Computed values

zinc-blende CdTe [F-43m], +3% shear strain between [001] and [110] by PET-OMat-S (machine-learned potential) -> lowest optical phonon at the zone centre (negative if imaginary) 128.7 cm⁻¹
Sn2GaIn [P4/mmm] by optPBE-vdW -> lowest optical phonon at the zone centre (negative if imaginary) 34.89 cm⁻¹
Ga2Sc2AlN5 [R-3m] by PBEsol -> lowest optical phonon at the zone centre (negative if imaginary) 97.01 cm⁻¹, mean electronic relative permittivity 8.869, lattice thermal conductivity across the c axis at 300 K 9.133 W/(m K), long-wavelength refractive index (mean over directions) 2.978
kotulskite (PdTe), +1% (0001) biaxial strain, out-of-plane dimension fixed by HSE06 -> lowest optical phonon at the zone centre (negative if imaginary) 69.74 cm⁻¹
Mo3Ta4 [P6/mmm] by HSE06 -> lowest optical phonon at the zone centre (negative if imaginary) 95.20 cm⁻¹
Li3H3N2 [Pm] by r²SCAN -> lowest optical phonon at the zone centre (negative if imaginary) -177.9 cm⁻¹, mean electronic relative permittivity 3.079, long-wavelength refractive index (mean over directions) 1.755
Li5NBr2 [Immm] by PBEsol -> lowest optical phonon at the zone centre (negative if imaginary) 80.56 cm⁻¹
TiHfO4 [I4_1md] by PBEsol -> lowest optical phonon at the zone centre (negative if imaginary) 63.81 cm⁻¹
Au2Ta [Immm] by HSE06 -> lowest optical phonon at the zone centre (negative if imaginary) 82.43 cm⁻¹
As3PTe6 [Pm] by PET-OMat-S+D3(BJ) (machine-learned potential) -> lowest optical phonon at the zone centre (negative if imaginary) 45.57 cm⁻¹
Pb2RuCaO6 [R-3] by HSE06 -> lowest optical phonon at the zone centre (negative if imaginary) -332.7 cm⁻¹
B2 AlRh [Pm-3m], -2% (110) biaxial strain by CHGNet 0.3.0 (machine-learned potential) -> lowest optical phonon at the zone centre (negative if imaginary) 168.7 cm⁻¹
Bi2STeCl2 [P3m1], under uniaxial strain of -1% in the [0001] direction by r²SCAN+D3(BJ) -> lowest optical phonon at the zone centre (negative if imaginary) 21.23 cm⁻¹
AuPdCa2 [Fm-3m], +1% (110) biaxial strain by SOGGA -> lowest optical phonon at the zone centre (negative if imaginary) 51.12 cm⁻¹
B2NP [P3m1], +3% (10-10) biaxial strain, out-of-plane dimension fixed by N12 -> lowest optical phonon at the zone centre (negative if imaginary) 290.5 cm⁻¹
HgCdSe2 [P4/mmm] by HSEsol -> lowest optical phonon at the zone centre (negative if imaginary) 40.46 cm⁻¹
SiGe [P-6m2], +3.6% shear strain between [0001] and [11-20] by HSE06 -> lowest optical phonon at the zone centre (negative if imaginary) 67.02 cm⁻¹
Al3InN4 [P3m1] by PBEsol -> lowest optical phonon at the zone centre (negative if imaginary) 93.96 cm⁻¹, mean lattice thermal conductivity at 300 K 89.84 W/(m K), lattice thermal conductivity across the c axis at 300 K 116.4 W/(m K), lattice thermal conductivity along the c axis at 300 K 36.74 W/(m K), mean lattice thermal conductivity at 300 K with a single isotope of each element 90.32 W/(m K)
In3AgAs2S2 [P-4m2], under 4.5 GPa by PBEsol -> lowest optical phonon at the zone centre (negative if imaginary) 17.06 cm⁻¹
TiHf2N [Immm] by PBEsol -> lowest optical phonon at the zone centre (negative if imaginary) 131.1 cm⁻¹
Ga2In3P5 [C2] by PET-OMat-S+D3(BJ) (machine-learned potential) -> lowest optical phonon at the zone centre (negative if imaginary) 79.42 cm⁻¹
ZnSiBi2 [I-42d] by r²SCAN -> lowest optical phonon at the zone centre (negative if imaginary) 35.64 cm⁻¹
AuCo3Ca2 [R-3m] by CHGNet 0.3.0 (machine-learned potential) -> lowest optical phonon at the zone centre (negative if imaginary) -34.29 cm⁻¹
In2S2BrI [Pmm2] by rVV10 -> lowest optical phonon at the zone centre (negative if imaginary) 44.68 cm⁻¹
FeV3Ta2 [R-3m] by HSE12s -> lowest optical phonon at the zone centre (negative if imaginary) 132.6 cm⁻¹
Zn4BeSe3Te2 [Imm2], under uniaxial strain of -1% in the [010] direction by r²SCAN -> lowest optical phonon at the zone centre (negative if imaginary) 47.27 cm⁻¹, mean electronic relative permittivity 6.855, long-wavelength refractive index (mean over directions) 2.618
Al6CuTi [P4/mmm] by HISS -> lowest optical phonon at the zone centre (negative if imaginary) 57.60 cm⁻¹
CuV [P4/mmm], fixed VPt cell by HSE06 -> lowest optical phonon at the zone centre (negative if imaginary) 186.5 cm⁻¹
Zn4S3Se [P-4m2] by Stillinger-Weber (force field) -> lowest optical phonon at the zone centre (negative if imaginary) 75.46 cm⁻¹
La2CuZn [Pmm2] by PBEsol -> lowest optical phonon at the zone centre (negative if imaginary) 58.53 cm⁻¹, electron-phonon coupling constant λ 0.856, electrons' mean free path at 300 K 2.530 nm
Rh6MgSi4 [P-6m2] by PET-MAD-S 1.6 (machine-learned potential) -> lowest optical phonon at the zone centre (negative if imaginary) 108.7 cm⁻¹
AuIr2Y3Mg3 [P-62m] by MACE-MPA-0 (machine-learned potential) -> lowest optical phonon at the zone centre (negative if imaginary) 73.58 cm⁻¹